Calculated properties

At the r2SCAN+U level, FeNaO8S2 [C2/m] shows a zz component of the Na electric-field-gradient tensor in its principal axis system of -0.95 ×10²¹ V/m², an EFG asymmetry (Na) of 0.63, a magnitude of C_Q(Na) of 2.38 MHz, a highest NQR transition frequency for Na of 1.27 MHz, a zz component of the Fe electric-field-gradient tensor in its principal axis system of -2.41 ×10²¹ V/m² and an EFG asymmetry (Fe) of 0.83.
According to r2SCAN meta-GGA, Sr4PtAu [P4/mmm] has a zz component of the Sr electric-field-gradient tensor in its principal axis system of -0.40 ×10²¹ V/m², an EFG asymmetry (Sr) of 0.81, a magnitude of C_Q(Sr) of 2.92 MHz and a highest NQR transition frequency for Sr of 0.460 MHz.
According to r2SCAN meta-GGA, Al4CaRuSi2 [P4/mmm] has a zz component of the Ca electric-field-gradient tensor in its principal axis system of 1.45 ×10²¹ V/m², an EFG asymmetry (Ca) of 0.00, a magnitude of C_Q(Ca) of 1.43 MHz, a highest NQR transition frequency for Ca of 0.306 MHz, a zz component of the Ru electric-field-gradient tensor in its principal axis system of -6.08 ×10²¹ V/m² and an EFG asymmetry (Ru) of 0.00.
At the r2SCAN+rVV10 level, La3NTe3 [C2/m] shows a zz component of the N electric-field-gradient tensor in its principal axis system of 1.23 ×10²¹ V/m², an EFG asymmetry (N) of 0.48, a magnitude of C_Q(N) of 0.609 MHz and a highest NQR transition frequency for N of 0.530 MHz.